First-principles data

DFT (r2SCAN) predicts that Al4GeS4 (space group Pa-3) has an EFG Vzz (Ge) of -1.25 ×10²¹ V/m², an EFG asymmetry (Ge) of 0.00, a magnitude of e²qQ/h at the Ge site of 5.92 MHz and a highest pure quadrupole resonance frequency of germanium of 0.986 MHz.

r²SCAN+rVV10 gives trigonal HfTe2 (0001) deposited on tetragonal CdGeAs2 (110) a shortest nearest-neighbor distance across the interface of 3.56 Å and an interfacial dipole shift of -0.01 eV.